Computed values

Chevrel-phase Mo6LaSe8, neutral V_Se center, 6c site (0, 0, 0.24), under Se-rich conditions by DFT (r2SCAN) => formation energy before relaxation 3.04 eV
Ga2Ca2O5 [Ima2], neutral V_Ga center, Wyck. 4b, frac. coords. 0.25 0.57 0.04, Ga-rich environment by DFT (r2SCAN) => formation energy before relaxation 9.97 eV, Δμ_tot 1 μB
stannite Cu2CdSiTe4 [I-42m], neutral Te vacancy, Te-rich by r2SCAN+rVV10 => formation energy before relaxation 3.44 eV, Δμ_tot 0.0 μB
Al6Fe5 [Immm], neutral V_Fe center, 4i site at (0, 0, 0.31), Fe-rich conditions by DFT (r2SCAN) => formation energy before relaxation 0.62 eV, Δμ_tot 2 μB
InGa3As4 [P-43m], neutral In vacancy, In-rich by r2SCAN+rVV10 => formation energy before relaxation 4.10 eV
InAgS2 [Pna2_1], neutral V_Ag center, Ag-rich conditions by DFT (r2SCAN) => formation energy before relaxation 1.38 eV
VInO4 [Cmcm], neutral Vac_In center, In-rich conditions by DFT (r2SCAN) => formation energy before relaxation 11.35 eV, Δμ_tot 1 μB
Pt9Mn2Hf [P4/mmm], neutral V_Hf center, Hf-rich conditions by DFT (r2SCAN) => formation energy before relaxation 5.38 eV, Δμ_tot -1.3 μB
spinel Rh2NiS4, neutral V_Rh center, Rh-rich conditions by DFT (r2SCAN) => formation energy before relaxation 3.10 eV
CoTiSi [Pnma], neutral V_Si center, Si-rich conditions by DFT (r2SCAN) => formation energy before relaxation 4.45 eV, Δμ_tot -3.7 μB
monoclinic Cu2SiS3, neutral V_Cu center, lattice site 4a (0 0.25 0.5), μ_Cu at the Cu-rich limit by DFT (r2SCAN) => formation energy before relaxation 0.55 eV
Ni2MnAl [Fm-3m], neutral Al vacancy, Al-rich by DFT (r2SCAN) => formation energy before relaxation 3.17 eV